Task: estimate the HSE06 result for Nb6AlIn2C3 [Cm].
Answer: volume of the unit cell (24 atoms) 364.7 Å³

Q: What does PBEsol give for TiTaCr2C2 [P4mm]?
A: The volume of the unit cell (6 atoms) is 65.85 Å³.

Task: estimate the r2SCAN result for orthorhombic Y3Ni2Ge3 [Cmcm, #63].
Answer: volume of the unit cell (32 atoms) 607.0 Å³

Q: What does rVV10 give for monoclinic ordered Hf0.5Zr0.5S2 [C2/c, #15]?
A: The volume of the unit cell is 549.3 Å³ and the number of atoms in the cell is 24.

Task: estimate the EAM (force field) result for triclinic Co9AgCu2 [P-1, #2].
Answer: volume of the unit cell (12 atoms) 142.1 Å³

Q: What does PET-OMAD-S (machine-learned potential) give for CuAu-ordered InGaSb2 [P-4m2]?
A: The volume of the unit cell is 126.1 Å³ and the number of formula units Z is 1.

Q: What does PET-OMat-S (machine-learned potential) give for cubic perovskite rubidium tribromoplumbate?
A: The volume of the unit cell is 214.1 Å³ and the number of formula units Z is 1.

Task: estimate the HSE06+D3 result for monoclinic ordered BCl0.5Br2.5 [Pm, #6].
Answer: volume of the unit cell (8 atoms) 271.0 Å³

Q: What does AM05 give for zinc-blende ZnS [F-43m, #216]?
A: The volume of the unit cell is 157.7 Å³ and the number of formula units Z is 4.

Task: estimate the HSE06+D3(BJ) result for monoclinic C6H8N2O3 [C2/c, #15].
Answer: volume of the unit cell 1384 Å³ and number of atoms in the cell 152

Q: What does PBEsol give for MoN [P63/mmc]?
A: The volume of the unit cell (8 atoms) is 78.31 Å³ and the volume per atom is 9.789 Å³.

Q: What does SevenNet-l3i5 (machine-learned potential) give for cubic ZrCoNiIn [F-43m, #216]?
A: The volume of the unit cell (Z = 4) is 253.3 Å³.

Task: estimate the LDA result for tetragonal CaLa2AlO [P4/mmm, #123].
Answer: volume of the unit cell 115.0 Å³ and number of atoms in the cell 5

Task: estimate the PBEsol result for rhombohedral CsK2LaI6 [R3, #146].
Answer: volume of the unit cell (hexagonal axes) 1528 Å³, number of atoms in the cell 30 and volume per atom 50.95 Å³

Q: What does PET-OMAD-S+D3(BJ) (machine-learned potential) give for monoclinic Bi2SbAsSe2Te4 [Pm, #6]?
A: The volume of the unit cell (Z = 1) is 279.6 Å³.

Q: What does r2SCAN give for LiZr3Fe8 [P-4m2]?
A: The volume of the unit cell (12 atoms) is 172.7 Å³.